crystal & space group & system & functional & remark & surface energy [J/m²] \\
\hline
Hf3Mn2Fe intermetallic & P4/mmm, #123 & (101) surface plane, 11.8 Å film & vdW-DF2 & doubtful: it includes the strain energy of another functional's geometry & 1.90 \\
Pt5ZnAl2 intermetallic & Cmmm, #65 & (221) surface plane & r2SCAN & - & 1.69 \\
PdAuBi & P63/mmc & (10-12) surface & r2SCAN+rVV10 & - & 0.65 \\
MgMnCu2S4 & I-42m & (100) surface, 8.0 Å film & PET-OMat-S (machine-learned potential) & - & 0.80 \\
ZrFe3Co8Al4 intermetallic & P4/mmm, #123 & (100) surface plane & r2SCAN & - & 2.34 \\
ordered CdGeAs1.5P0.5 & C2, #5 & (110) surface plane & r2SCAN+rVV10 & - & 0.83 \\
Y3Ru2Au & P4/mmm & (110) surface, 12.0 Å film & r2SCAN+D3(BJ)+SOC & - & 1.78 \\
MnTaN & P4/nmm & (001) surface & r2SCAN & - & 1.15 \\